Calculated properties

When FeSc$_{2}$CrN$_{4}$ (iron scandium chromium nitride) (Fmmm) is calculated with HSE06+D3, the unit cell volume is 634.9 Å³, the number of atoms in the cell is 64 and the volume per atom is 9.920 Å³.
When trigonal SbI$_{3}$ is calculated with optB88-vdW, the unit cell volume (hexagonal axes, 24 atoms) is 1003 Å³.